DFT results

## cubic AlAuYLi (F4̄3m, no. 216)
MACE-MPA-0 (machine-learned potential) results
lowest optical-branch frequency at the BZ center (negative for an imaginary mode): 122.7 1/cm

## cubic IrWGe (F4̄3m, no. 216)
PET-MAD-S 1.6 (machine-learned potential) results
lowest optical-branch frequency at the BZ center (negative for an imaginary mode): 166.6 1/cm

## trigonal In₃Rh₂ (P3̄m1, no. 164), -2.4% uniaxial strain parallel to [0001]
hybrid DFT (HSE06) results
lowest optical-branch frequency at the BZ center (negative for an imaginary mode): 104.9 1/cm

## trigonal Sn₂S₃ (P3̄m1, no. 164)
rVV10 results
lowest optical-branch frequency at the BZ center (negative for an imaginary mode): -44.16 1/cm

## trigonal RuW₃N₄ (P3̄m1, no. 164)
DFT-PBEsol results
lowest optical-branch frequency at the BZ center (negative for an imaginary mode): 32.42 1/cm

## orthorhombic SrCsI₃ (Cmcm, no. 63)
hybrid DFT (HSE06) results
lowest optical-branch frequency at the BZ center (negative for an imaginary mode): 24.17 1/cm

## trigonal CdBaO₂ (P3₁21, no. 152)
DFT-PBEsol results
lowest optical-branch frequency at the BZ center (negative for an imaginary mode): 23.57 1/cm
direction-averaged optical dielectric constant: 4.552
n∞ (orientational average): 2.134

## Ba4Ir2Pt2C3N (Fmmm)
DFT (r2SCAN) results
lowest optical-branch frequency at the BZ center (negative for an imaginary mode): 46.04 1/cm

## tetragonal Sn₂CSi₅ (P4̄2m, no. 111)
hybrid DFT (HSE06) results
lowest optical-branch frequency at the BZ center (negative for an imaginary mode): 88.73 1/cm

## tetragonal SrBaSbF (P4/nmm, no. 129), in the unit cell of BaSrBiF
r²SCAN+D4 results
lowest optical-branch frequency at the BZ center (negative for an imaginary mode): 27.73 1/cm
direction-averaged optical dielectric constant: 5.870
n∞ (orientational average): 2.423

## SiH3Br (Cmc21), at 3 GPa
r²SCAN+D3(BJ) results
lowest optical-branch frequency at the BZ center (negative for an imaginary mode): 52.73 1/cm

## wurtzite ZnO (P63mc)
DFT (r2SCAN) results
lowest optical-branch frequency at the BZ center (negative for an imaginary mode): 92.03 1/cm
direction-averaged lattice contribution to the thermal conductivity at 300 K: 48.70 W m-1 K-1
lattice thermal conductivity perpendicular to the c axis at 300 K: 46.15 W m-1 K-1
direction-averaged lattice contribution to the thermal conductivity at 300 K with every element isotopically pure: 54.04 W m-1 K-1
expt.: thermal conductivity 60 W/(m K) (wurtzite, 300 K), thermal conductivity 60 W/(m K) (wurtzite, in the basal plane)